Simulation summary

DFT-r2SCAN gives cubic Y₃ScO in Pm-3m, No. 221 a states at the Fermi level of 0.87 per eV per atom. r²SCAN+U predicts that trigonal Ba₃PbFe₂O₉ in P-3m1, No. 164 has a states at the Fermi level of 0.14 per eV per atom. DFT-r2SCAN gives ZnIn2Ga8 in P4/mmm a states at the Fermi level of 0.37 per eV per atom. DFT-r2SCAN predicts that NbCuGa in Amm2 has a states at the Fermi level of 0.36 per eV per atom. DFT-r2SCAN gives tetragonal CrGePO in P4/nmm, No. 129 a states at the Fermi level of 0.16 per eV per atom. DFT-r2SCAN predicts that monoclinic ScMn₇Fe₅ in Cm, No. 8 has a states at the Fermi level of 0.59 per eV per atom. DFT-r2SCAN gives cubic CuCo₅S₈ in F-43m, No. 216 a states at the Fermi level of 0.30 per eV per atom. DFT-r2SCAN gives Zr4NS in I41md a states at the Fermi level of 0.53 per eV per atom. DFT-r2SCAN gives orthorhombic HfZnGa in Imma, No. 74 a states at the Fermi level of 0.48 per eV per atom. DFT-r2SCAN predicts that orthorhombic MnNi₆Pt₅ in Cmmm, No. 65 has a states at the Fermi level of 1.02 per eV per atom. r²SCAN+rVV10 predicts that monoclinic Cs₂Tl₂Sb in C2/c, No. 15 has a states at the Fermi level of 0.067 per eV per atom. DFT-r2SCAN predicts that tetragonal MgMnPd₆ in P4/mmm, No. 123 has a states at the Fermi level of 0.85 per eV per atom. DFT-r2SCAN gives Zr2RuPd in P4/mmm a states at the Fermi level of 0.79 per eV per atom. DFT-r2SCAN gives trigonal Nb₃Fe₈In in P3m1, No. 156 a states at the Fermi level of 0.80 per eV per atom. DFT-r2SCAN gives monoclinic Ag₃AuZn₆ in P2₁/m, No. 11 a states at the Fermi level of 0.24 per eV per atom. DFT-r2SCAN predicts that TiTaNb2 in P4/mmm has a states at the Fermi level of 1.41 per eV per atom.